Calculated properties

1. ordered GaSe0.5S0.5 (space group P3m1): HSE06+D3(BJ) volume of the unit cell (8 atoms) 177.3 Å³, volume per atom 22.16 Å³
2. ZrTa3Ge4Te4 (space group I4mm): DFT-LDA unit cell volume (24 atoms) 511.7 Å³
3. pyrite-type PtSb2 (space group Pa-3): r2SCAN meta-GGA unit-cell volume 274.7 Å³, number of atoms in the cell 12
4. MnPtIn (space group P6_3/mmc): GGA-PBE unit-cell volume 105.2 Å³, number of formula units Z 2
5. orthorhombic SrNi2P2: r2SCAN meta-GGA volume of the conventional unit cell (30 atoms) 490.2 Å³
6. Sc2Ni3Si5 (space group Ibam): r2SCAN meta-GGA unit cell volume 554.4 Å³, number of atoms in the cell 40
7. WNbMo2 (space group C2/m): PET-OMat-S (machine-learned potential) volume of the unit cell 131.4 Å³, number of formula units Z 2
8. Cs3Pr2PmS6 (space group C2/m): r²SCAN+rVV10 volume of the unit cell (24 atoms) 745.9 Å³
9. CuCr2Se4 (space group Fd-3m): r2SCAN meta-GGA unit cell volume 1117 Å³, number of atoms in the cell 56
10. Pd2ThS4 (space group I4_1/a): r²SCAN+rVV10 unit cell volume (28 atoms) 560.3 Å³
11. SrPdAl3 (space group I4mm): vdW-DF3-opt1 unit cell volume (10 atoms) 207.7 Å³, volume per atom 20.77 Å³
12. NaLiPd3O4 (space group Imm2): GGA-PBEsol unit cell volume (18 atoms) 211.8 Å³
13. Hg2MgSeTe2 (space group Cm): DFT-LDA cell volume V 377.5 Å³, number of formula units Z 2
14. Si4Sn3Ge (space group Fmm2): PET-OMat-S (machine-learned potential) unit cell volume 836.2 Å³, number of formula units Z 4, volume per atom 26.13 Å³
15. TaNbSeSTe2 (space group P3m1): r²SCAN+D3(BJ) unit-cell volume 288.1 Å³, number of formula units Z 2
16. C6H22F4N2Sn (space group P-1): PET-MAD-S 1.6+D3(BJ) (machine-learned potential) cell volume 296.4 Å³, number of atoms in the cell 35
17. MnPd2Co (space group I4/mmm): GGA-PBEsol volume of the unit cell (8 atoms) 106.6 Å³, volume per atom 13.33 Å³
18. Zr7MnCo12CuSn7 (space group F-43m): GGA-PBEsol cell volume V (Z = 4) 1763 Å³
19. Pm2Y2S3F2 (space group R-3m): r²SCAN+rVV10 volume of the conventional unit cell (hexagonal axes) 523.3 Å³, number of formula units Z 3
20. ErNi6Pt24Pb (space group P4/mmm): r2SCAN meta-GGA unit-cell volume (Z = 1) 482.9 Å³, volume per atom 15.09 Å³
21. cadmium monoxide (space group Cmc2_1): GGA-PBEsol cell volume V 130.3 Å³, number of formula units Z 4
22. Zn8Ti12N9 (space group P-3): r2SCAN meta-GGA volume of the conventional unit cell 689.6 Å³, number of formula units Z 2, volume per atom 11.89 Å³
23. cinnabar CdTe (space group P3121): SevenNet-l3i5 (machine-learned potential) unit cell volume 194.1 Å³, number of formula units Z 3
24. Hf3MnN (space group Cmcm): r2SCAN meta-GGA unit cell volume 310.4 Å³, number of formula units Z 4